Task: estimate the r2SCAN+rVV10 result for NaCa2ScBr8 in No. 10.
Answer: average Bader volume per Na atom 9.5 Å3, average Bader volume per Ca atom 13.8 Å3, average Bader volume per Sc atom 10.5 Å3 and average Bader volume per Br atom 39.5 Å3

Q: What does DFT (r2SCAN) give for Cu2GeTe2S in Imm2?
A: The mean Bader effective charge Q_B of Cu is 0.30 e, the mean Bader effective charge Q_B of Ge is 0.71 e, the mean Bader effective charge Q_B of Te is -0.28 e and the mean Bader effective charge Q_B of S is -0.76 e.

Q: What does rev-vdW-DF2 give for YRu in Pm-3m?
A: The ΔE_f is -0.30 eV atom⁻¹.

Task: estimate the HSE06 with spin–orbit coupling result for Ca3In2As4 in No. 58.
Answer: conductivity-to-relaxation-time ratio (undoped, a direction, 600 K) 0.00077 ×10¹⁸ per Ω m s, conductivity-to-relaxation-time ratio (undoped, a direction, 900 K) 0.018 ×10¹⁸ per Ω m s, intrinsic σ/τ along b at 600 K 0.00045 ×10¹⁸ per Ω m s, intrinsic σ/τ along b at 900 K 0.011 ×10¹⁸ per Ω m s, relaxation-time-normalized electrical conductivity of the undoped crystal parallel to the c axis at 600 K 0.00066 ×10¹⁸ per Ω m s and relaxation-time-normalized electrical conductivity of the undoped crystal parallel to the c axis at 900 K 0.021 ×10¹⁸ per Ω m s

Task: estimate the r2SCAN+rVV10 result for C10H11F3O2S in No. 4.
Answer: average Bader volume per C atom 9.3 Å3, average Bader volume per H atom 6.0 Å3, average Bader volume per O atom 17.0 Å3, average Bader volume per S atom 15.3 Å3 and average Bader volume per F atom 15.4 Å3

Task: estimate the r2SCAN+U result for Sr5Cr3O12Cl in No. 173.
Answer: 300 K effective density of valence-band states N_V 1.1e+21 per cm³, ΔE to next VB (same spin) 0.00 eV and energy distance to the opposite-spin VBM 2.30 eV

Q: What does DFT (r2SCAN) give for CdHgSSe in Ima2?
A: The computed minimum direct energy gap is 0.284 eV.

Task: estimate the DFT (PBEsol) result for Lu2PdAg in No. 123 (+1.5% strain along [110], no Poisson relaxation) (remark: without LO-TO splitting).
Answer: highest Γ-point phonon frequency 126 1/cm

Task: estimate the DFT (r2SCAN) result for Ti8C3Sb2N3 in No. 164.
Answer: nearest-neighbour bond length d(Ti–C) 2.08 Å, nearest-neighbour bond length d(Ti–N) 2.09 Å and nearest-neighbour bond length d(Ti–Sb) 2.89 Å

Task: estimate the r2SCAN with spin–orbit coupling result for holes in bismuth copper oxytelluride in No. 129 (remark: The undoped crystal's own electrons and holes change the coefficient by 10 μV/K or more up to 10²⁰ per cm³ at 300 K, up to 10²⁰ at 600 K and up to 10²¹ at 900 K, and the second set's often at heavier doping and lower temperature too. Those values, of which some even have their sign reversed, hang on the overlap, and on giving electrons and holes the same relaxation time. r2SCAN can close a real gap. HSE06 gives these bands a gap of 0.20 eV).
Answer: maximum S²σ/τ at 300 K 25 ×10¹⁰ W/(m K² s), maximum S²σ/τ at 600 K 45 ×10¹⁰ W/(m K² s) and maximum S²σ/τ at 900 K 47 ×10¹⁰ W/(m K² s)

Task: estimate the r2SCAN with HSE06 band edges result for the O vacancy in ordered Sr2.5Ca0.5AlO4F in No. 42 (Wyckoff position 8c at (0, 0.15, 0.48), growth conditions giving the defect its lowest formation energy) (remark: further charges may be stable).
Answer: defect formation enthalpy with the Fermi energy at midgap 0.47 eV

Task: estimate the DFT (r2SCAN) result for LuInO3 in No. 185.
Answer: ΔE_hull 33 meV per atom, crystal binding energy relative to isolated atoms 5.87 eV atom⁻¹ and crystal density 8.29 g/cm3
Experimentally, LuInO3 (P63cm) has a density of 8.3 g/cm³.